crystal & space group & theory & result \\
\hline
AsNOU2 & P3m1 & r2SCAN & electrons per atom (filled shells, U 6d) 1.9; band centre from the Fermi level (filled shells, U 6d) -4.20 eV; electrons per atom (filled shells, U 5f) 2.8; band centre from the Fermi level (filled shells, U 5f) -1.10 eV; electrons per atom (filled shells, As 4s) 1.4; band centre from the Fermi level (filled shells, As 4s) -10.47 eV \\
CaMg30NiO32 & P4/mmm & r²SCAN+U & electrons per atom (filled shells, Ni 3d) 8.2; band centre from the valence band top (filled shells, Ni 3d) -2.69 eV; electrons per atom (filled shells, O 2p) 5.5; band centre from the valence band top (filled shells, O 2p) -2.64 eV \\
La6RuSn2 & P-62m & r2SCAN & electrons per atom (filled shells, La 5d) 2.2; band centre from the Fermi level (filled shells, La 5d) -1.60 eV; electrons per atom (filled shells, La 4f) 0.2; band centre from the Fermi level (filled shells, La 4f) -1.33 eV; electrons per atom (filled shells, Ru 4d) 7.3; band centre from the Fermi level (filled shells, Ru 4d) -2.04 eV \\
InPdZn11 & C2/m & r2SCAN & electrons per atom (filled shells, In 5p) 2.9; band centre from the Fermi level (filled shells, In 5p) -3.63 eV \\
AgV3 & Cmmm & r2SCAN & electrons per atom (filled shells, V 3d) 4.0; band centre from the Fermi level (filled shells, V 3d) -1.46 eV; electrons per atom (filled shells, Ag 4d) 9.8; band centre from the Fermi level (filled shells, Ag 4d) -5.31 eV \\
RbZnPS4 & P21/m & r²SCAN+rVV10 & electrons per atom (filled shells, Rb 4p) 6.0; band centre from the valence band top (filled shells, Rb 4p) -10.65 eV; electrons per atom (filled shells, Zn 3d) 10; band centre from the valence band top (filled shells, Zn 3d) -6.43 eV; electrons per atom (filled shells, P 3p) 2.8; electrons per atom (filled shells, S 3p) 4.8 \\
Ba2BiO6Pu & C2/m & r²SCAN+U & electrons per atom (filled shells, Pu 6d) 1.7; band centre from the valence band top (filled shells, Pu 6d) -3.40 eV; electrons per atom (filled shells, Pu 5f) 4.7; band centre from the valence band top (filled shells, Pu 5f) -1.76 eV; electrons per atom (filled shells, O 2p) 5.0; band centre from the valence band top (filled shells, O 2p) -2.46 eV \\
C10H20N2NiS4 & P21/c & r²SCAN+rVV10 & electrons per atom (filled shells, C 2p) 2.8; band centre from the valence band top (filled shells, C 2p) -5.99 eV; electrons per atom (filled shells, S 3p) 4.3; band centre from the valence band top (filled shells, S 3p) -3.28 eV \\